[r²SCAN] MgLa2Y (P4mm), (001) in-plane biaxial strain of +1.6%, no out-of-plane cell relaxation (remark: without LO-TO splitting): highest phonon wavenumber at q = 0 (without LO–TO splitting) = 203 1/cm
[GGA-PBEsol] Mn4BC (P4/mbm) (remark: without LO-TO splitting): highest phonon wavenumber at q = 0 (without LO–TO splitting) = 635 1/cm
[PET-OMat-S (machine-learned potential)] RuIrCo (P3m1) (remark: without LO-TO splitting): highest phonon wavenumber at q = 0 (without LO–TO splitting) = 262 1/cm
[GGA-PBE] Ta4AlC3 MAX phase (remark: without LO-TO splitting): highest phonon wavenumber at q = 0 (without LO–TO splitting) = 671 1/cm [experiment: highest zone-centre phonon = 685 cm⁻¹ (α, highest Raman-active mode, E1g, Raman spectroscopy)]